{"formula": "BaZnGa", "sg": "P-6m2", "xc": "r2SCAN", "barium site moment [μB]": 0.03, "gallium site moment [μB]": 0.05}
{"formula": "triclinic C₁₉H₁₄Cl₂O₂", "sg": "No. 2", "xc": "r2SCAN+rVV10", "energy above the hull (EAH) [meV per atom]": 346, "atomization energy per atom [eV per atom]": 5.05, "density ρ [g cm⁻³]": 1.50}
{"formula": "Li2MoBr6", "sg": "R-3", "xc": "HSE06", "maximum local spin moment [μB]": 1.662}
{"formula": "monoclinic In₂UI₄Cl₂", "sg": "No. 12", "xc": "r2SCAN+rVV10", "hole effective mass parallel to the layers [m_0]": 13, "density-of-states mass md* for holes [m_0]": 4.5, "NV (300 K) [cm^-3]": 2.4e+20, "ΔE to next VB (same spin) [eV]": 0.08, "energy separation between the spin-up and spin-down valence-band maxima [eV]": 0.60}